| formula | symmetry | functional | remark | result |
|---|---|---|---|---|
| Hg5SeTe4 | I-4 | Stillinger-Weber (force field) | - | cell volume V 650.5 Å³; number of atoms in the cell 20 |
| RbSn₂Br₅ | I4/mcm | PBEsol | - | cell volume V 999.7 Å³; number of atoms in the cell 32; volume per atom 31.24 Å³ |
| La₂Si₃O₉ | C2/m | r2SCAN | - | unit cell volume 628.3 Å³; number of formula units Z 4; volume per atom 11.22 Å³ |
| Sn4Cd3HgSe8 | R3m | r2SCAN+D3(BJ) | - | conventional cell volume (hexagonal axes) 1444 Å³; number of formula units Z 3 |
| Li₂TlAlSe₄ | C2 | SevenNet-0 (machine-learned potential) | - | unit-cell volume 414.7 Å³; number of atoms in the cell 16 |
| Sn₂SeTe | Pmc2₁ | r2SCAN | - | unit cell volume (8 atoms) 250.4 Å³; volume per atom 31.29 Å³ |
| LiHgO | C2/m | r2SCAN+rVV10 | - | unit-cell volume 169.9 Å³; number of atoms in the cell 12 |
| PdCd₂Au | Fmmm | PET-MAD-S 1.6 (machine-learned potential) | - | unit cell volume 283.7 Å³; number of formula units Z 4 |
| PdMnSb | I-4m2 | PBEsol | not the ground state | cell volume 115.6 Å³; number of atoms in the cell 6 |
| Sc₃Se₂S | Cmcm | r2SCAN-L | - | cell volume 473.5 Å³; number of atoms in the cell 24 |
| B2 CoAl | Pm-3m | HSE06 | - | unit cell volume 22.17 Å³; number of atoms in the cell 2 |
| Ta₂MoS₂Se₄ | P3m1 | vdW-DF2 | - | unit cell volume (9 atoms) 214.8 Å³; volume per atom 23.87 Å³ |
| BiFeB₂O₆ | R-3 | HSE06 | not the ground state | conventional cell volume (hexagonal axes, 30 atoms) 324.6 Å³ |
| NbNi3 | P63/mmc | PET-OMat-S (machine-learned potential) | - | cell volume V 98.86 Å³; number of atoms in the cell 8 |
| Mg₄La₄BiSb₃O₂ | Amm2 | r2SCAN | - | cell volume (28 atoms) 664.2 Å³ |
| Ni4CuSn2Sb | I4/mmm | HISS | - | cell volume V 260.3 Å³; number of formula units Z 2 |